DFT results

At the DFT-PBEsol level, wurtz-stannite copper zinc silicon sulfide (under 2.5 GPa pressure) shows a lowest optical phonon at the zone centre (negative if imaginary) of 60.71 cm⁻¹, a mean electronic relative permittivity of 7.707 and a long-wavelength refractive index (mean over directions) of 2.776.

According to DFT-PBEsol, SrZnIn2Sn (space group I4mm) has a lowest optical phonon at the zone centre (negative if imaginary) of 22.91 cm⁻¹, a resistivity from phonons at 300 K (in the basal plane) of 25.82 μΩ cm, a resistivity from phonons at 300 K (along c) of 57.08 μΩ cm, an electron-phonon coupling constant λ of 0.400 and an electrons' mean free path at 300 K of 9.112 nm.

According to DFT-r2SCAN, orthorhombic Rb2InBi (space group Cmcm, No. 63) has a lowest optical phonon at the zone centre (negative if imaginary) of -56.68 cm⁻¹.

According to DFT-r2SCAN, BaCaZn2Al2 (space group P-3m1) has a lowest optical phonon at the zone centre (negative if imaginary) of 62.45 cm⁻¹.

At the DFT-HSE06 level, tetragonal LaPd5P (space group P4/mmm, No. 123) shows a lowest optical phonon at the zone centre (negative if imaginary) of 68.70 cm⁻¹.

According to DFT-r2SCAN, monoclinic AgHTe (space group P2_1/m, No. 11) (constrained to the NaHTe lattice) has a lowest optical phonon at the zone centre (negative if imaginary) of 46.77 cm⁻¹.

At the DFT-r2SCAN level, trigonal MgBi2O6 (space group P-31m, No. 162) shows a lowest optical phonon at the zone centre (negative if imaginary) of 46.19 cm⁻¹, a mean lattice thermal conductivity at 300 K of 6.767 W/(m K), a lattice thermal conductivity across the c axis at 300 K of 7.582 W/(m K), a lattice thermal conductivity along the c axis at 300 K of 5.137 W/(m K) and a mean lattice thermal conductivity at 300 K with a single isotope of each element of 6.784 W/(m K).

According to DFT-PBEsol, rhombohedral cesium hexafluoroiodate(V) (space group R-3, No. 148) (remark: doubtful: two programs disagree under PBEsol) has a lowest optical phonon at the zone centre (negative if imaginary) of 31.78 cm⁻¹.

According to DFT-PBEsol, orthorhombic IrNiSi2 (space group Pmc2_1, No. 26) has a lowest optical phonon at the zone centre (negative if imaginary) of 121.5 cm⁻¹.

At the DFT-r2SCAN level, trigonal Ga2AlNP2 (space group P3m1, No. 156) ((0001) plane strained biaxially by +3%) shows a lowest optical phonon at the zone centre (negative if imaginary) of 73.96 cm⁻¹.

According to DFT-PBEsol, Fr2Mn2BrCl5 (space group Amm2) (+1.6% uniaxial strain along [100]) (remark: not the ground state) has a lowest optical phonon at the zone centre (negative if imaginary) of 20.60 cm⁻¹.

At the DFT-r2SCAN level, InCdBiCl6 (space group P312) shows a lowest optical phonon at the zone centre (negative if imaginary) of 28.44 cm⁻¹, a mean electronic relative permittivity of 3.624, a long-wavelength refractive index (mean over directions) of 1.904 and a birefringence (extraordinary less ordinary index) of -0.056.

At the DFT-HSE06 level, orthorhombic Sc2NiAs (space group Amm2, No. 38) shows a lowest optical phonon at the zone centre (negative if imaginary) of 134.8 cm⁻¹.

According to vdW-DF3-opt2, tetragonal RuPt (space group P4/mmm, No. 123) (under +3.6% shear between [100] and [001]) has a lowest optical phonon at the zone centre (negative if imaginary) of 149.7 cm⁻¹.

According to DFT-r2SCAN, In2Ga2Sb3As (space group P3m1) (+3% biaxial strain in the (0001) plane) has a lowest optical phonon at the zone centre (negative if imaginary) of 31.86 cm⁻¹.

At the DFT-PBEsol level, Hf3VCN3 (space group I4mm) (remark: not the ground state) shows a lowest optical phonon at the zone centre (negative if imaginary) of 148.5 cm⁻¹.